When Ni6CuAl5 [Immm] is calculated with r2SCAN, the electronic density of states at the Fermi level N(EF) is 0.47 per eV per atom. When Sr₂PdIn₂ [C2/m, no. 12] is calculated with r2SCAN, the electronic density of states at the Fermi level N(EF) is 0.53 per eV per atom. We ran r2SCAN on TaNb4Ni4P4 [I4/m] and found that its electronic density of states at the Fermi level N(EF) is 0.40 per eV per atom. We ran r2SCAN on MgZr₂Ge₂ [P4/mbm, no. 127] and found that its electronic density of states at the Fermi level N(EF) is 0.38 per eV per atom.